Computed values

Compound & Symmetry & Method & Unit cell volume [Å³] & Number of formula units Z \\
\hline
Zn2NiCu & P4/mmm & r2SCAN+rVV10 & 47.49 & 1 \\